{"compound": "orthorhombic cobalt sulfarsenide (010)/hexagonal tungsten diselenide (0001) interface", "method": "r²SCAN+rVV10", "work of separation [J/m²]": 0.333, "shortest distance across [Å]": 3.30, "interface dipole [eV]": 0.125}
{"compound": "PtS2O8", "space_group": "C2/m", "method": "HSE06+BSE", "energy of the lowest bright exciton [eV]": 2.658, "onset of strong absorption (10 per μm) [eV]": 2.881}
{"compound": "PtNi₃Cu₂", "space_group": "P3̄m1", "method": "PBEsol+DMFT", "largest lasting moment of a d shell in the paramagnet [μB]": 0.325, "largest instantaneous moment of a d shell [μB]": 1.035, "mass enhancement of the quasiparticles": 1.998}
{"compound": "TlNpCl₆", "space_group": "P3̄1c", "method": "r²SCAN+rVV10", "energy above hull [meV/atom]": 57, "cohesive energy [eV/atom]": 3.60, "density [g/cm³]": 4.40, "formation energy with spin-orbit coupling [eV/atom]": -1.676}
{"compound": "Li₆CoF₈", "space_group": "Fm3̄m", "method": "r²SCAN+U", "calculated band gap [eV]": 3.9}
{"compound": "amorphous Si93Sr7 oxide", "method": "r²SCAN+rVV10", "remark": "a learned potential made the glass; the cells have voids; this method failed its lab check; its conductivities tend to be low", "Allen-Feldman thermal conductivity at 300 K [W/(m K)]": 0.859, "thermal diffusivity at 300 K [mm²/s]": 0.521}
{"compound": "RbY2CuTe4", "space_group": "Cmcm", "method": "r²SCAN+rVV10", "field gradient Vzz (Cu) [×10²¹ V/m²]": 2.31, "field gradient's asymmetry (Cu)": 0.94, "quadrupole coupling size (Cu) [MHz]": 12.3, "highest NQR line (Cu) [MHz]": 7.00}
{"compound": "rock-salt erbium arsenide (100)/orthorhombic germanium selenide (001) interface", "method": "r²SCAN+rVV10 with HSE06 band edges", "remark": "this method failed a lab check: a barrier's change between two metals on one substrate; 4f levels left out", "electron barrier [eV]": 0.650, "hole barrier [eV]": 0.682}
{"compound": "ordered In₀.₇₅Ga₀.₂₅N", "space_group": "Pmc2₁", "method": "r²SCAN", "density [g/cm³]": 6.78, "cohesive energy [eV/atom]": 3.87}
{"compound": "4H-SiC with an amorphous Nb₀.₈Ti₀.₂O₂.₄ overlayer", "method": "r²SCAN with hybrid band edges", "remark": "a learned potential made the glass", "hole barrier [eV]": 2.204}
{"compound": "Cu2Se", "space_group": "C2/m", "method": "r²SCAN+rVV10", "electrons per atom (filled shells, Cu 3d)": 9.8, "band centre from the Fermi level (filled shells, Cu 3d) [eV]": -2.91, "electrons per atom (filled shells, Se 4p)": 4.7, "band centre from the Fermi level (filled shells, Se 4p) [eV]": -4.01}
{"compound": "beta-silicon nitride", "system": "(B_Si–Hᵢ) defect complex", "method": "HSE", "transition level above valence band (0/-2) [eV]": 4.12, "transition level below conduction band (0/-2) [eV]": 1.66}
{"compound": "Zr₂TiNi₃PdAs₄", "space_group": "Pm", "method": "r²SCAN", "field gradient Vzz (Ti) [×10²¹ V/m²]": -1.81, "field gradient's asymmetry (Ti)": 0.13, "quadrupole coupling size (Ti) [MHz]": 10.8, "highest NQR line (Ti) [MHz]": 2.31}
{"compound": "zinc gallate (ZnGa₂O₄)", "space_group": "Imma", "system": "hole trapped by its own lattice distortion", "method": "r²SCAN", "trapping energy [eV]": 0.33, "level above valence band [eV]": 1.03, "distortion energy [eV]": 0.70, "hopping barrier [eV]": 0.07}
{"compound": "CsZnScF6", "space_group": "Imma", "method": "r²SCAN", "hole mass (along a) [m_e]": 1.2, "hole mass (along b) [m_e]": 29, "hole mass (along c) [m_e]": 33}
{"compound": "TlCuPtCl₆", "space_group": "P312", "method": "r²SCAN+rVV10", "electron mass (in the ab plane) [m_e]": 1.5, "electron mass (along c) [m_e]": 1.3}
{"compound": "La₂Rh₅Cu₂In", "space_group": "P4/mbm", "method": "r²SCAN", "quadrupole coupling size (Cu) [MHz]": 36.8, "highest NQR line (Cu) [MHz]": 19.3, "field gradient Vzz (In) [×10²¹ V/m²]": -6.49, "field gradient's asymmetry (In)": 0.00, "quadrupole coupling size (In) [MHz]": 121, "highest NQR line (In) [MHz]": 20.2}
{"compound": "rubidium tetrachlorocuprate (Rb₂CuCl₄)", "space_group": "Cmce", "method": "GGA-PBE", "spin moment of Cu [μB]": 0.52}
{"compound": "Nb₂Ni₄Al₃Ge₃", "space_group": "I4/mmm", "system": "at p = 5 GPa", "method": "r²SCAN+rVV10", "density of states within about 0.4 eV of the Fermi level [states/eV per atom]": 0.308}
{"compound": "paracostibite cobalt antimony sulfide", "system": "hole trapped by its own lattice distortion", "method": "r²SCAN", "remark": "no self-trapped carrier was found", "trapping energy [eV]": 0.00}
{"compound": "La₂Rh₃IrSb₄", "space_group": "P4̄m2", "method": "r²SCAN", "bulk modulus [GPa]": 125}
{"compound": "CePo₂", "space_group": "P4/nmm", "method": "r²SCAN+rVV10", "remark": "One compound that might be among its lowest competing phases, Ce10Po19 (structure by analogy, space group P4_2/n, with 58 atoms in its primitive cell), went uncalculated, so the energy above the hull may be too low; One structure of this formula that might lie lower, CePo2 (structure by analogy, space group P4bm, with 24 atoms in its primitive cell), went uncalculated, so the energy above the hull may be too low", "energy above hull [meV/atom]": 0.0}
{"compound": "La₂RhAl₃", "space_group": "P6₃/mmc", "method": "r²SCAN", "permittivity at 633 nm (ε1)": 1.2, "permittivity at 633 nm (ε2)": 25}
{"compound": "RbSrSb", "space_group": "P63/mmc", "method": "r²SCAN", "elastic constant C13 [GPa]": 14.78, "elastic constant C33 [GPa]": 35.18, "elastic constant C44 [GPa]": 22.62, "Poisson's ratio (Hill average)": 0.216, "longitudinal speed of sound in a polycrystal [km/s]": 3.364, "transverse speed of sound in a polycrystal [km/s]": 2.025}